Li<sub>2</sub>ZnGe (F-43m) by r2SCANh → formation enthalpy -0.4 eV per atom
Sc<sub>3</sub>Zn<sub>4</sub>Al<sub>2</sub> (C2/m) by r²SCAN → formation enthalpy -0.5 eV per atom
Mg<sub>2</sub>FeIrO<sub>6</sub> (R3) by r2SCAN+U → formation enthalpy -1.9 eV per atom
K3PuSb2Se6 (C2/m) by r2SCAN+rVV10 → formation enthalpy -1.1 eV per atom